Compound; Symmetry; Case; Functional; Remark; Result
tetragonal Cr8Ni; I4/mmm; -; PBEsol; -; density of electronic states g(E) within roughly 0.2 eV on either side of the Fermi level 1.230 states/eV per atom
Ag7Al; I4/mmm; (100) surface, 10.1 Å film; EV93; doubtful; density of electronic states g(E) within roughly 0.2 eV on either side of the Fermi level 0.372 states/eV per atom
tetragonal In3SbSe2; I4/mmm; under uniaxial strain of +2.4% in the [110] direction; LDA; -; "density of electronic states g(E) within roughly 0.2 eV on either side of the Fermi level 0.333 states/eV per atom; strain energy 4.178 meV per atom; σ_uniaxial (tensile > 0) 2.183 GPa"
tetragonal Ir2Au; I4/mmm; -; PBEsol; -; "density of electronic states g(E) within roughly 0.2 eV on either side of the Fermi level 1.056 states/eV per atom; Fermi velocity averaged over the Fermi surface 3.847 10⁵ m/s; G_Hill 105.5 GPa; E_VRH 280.6 GPa; elastic stiffness coefficient c11 458.9 GPa; elastic stiffness coefficient c12 195.4 GPa"
tetragonal TaMn4Al3; P4/mmm; -; r2SCAN; -; "density of electronic states g(E) within roughly 0.2 eV on either side of the Fermi level 0.499 states/eV per atom; spin polarization ratio near the Fermi energy -32.77 %; highest spin magnetic moment among all atomic sites 3.465 μB"
tetragonal Sc2Zr2Cu; I4/mmm; in the Sc2Zr2Ag lattice; TM; -; density of electronic states g(E) within roughly 0.2 eV on either side of the Fermi level 1.452 states/eV per atom
hexagonal Ti4AuAsN2(11-20) surface; P-6m2; 4.6 Å thin film; rev-vdW-DF2; -; density of electronic states g(E) within roughly 0.2 eV on either side of the Fermi level 0.632 states/eV per atom
Rh2InP; Pmmn; (100) surface, 3.5 Å film; LDA; doubtful; density of electronic states g(E) within roughly 0.2 eV on either side of the Fermi level 0.395 states/eV per atom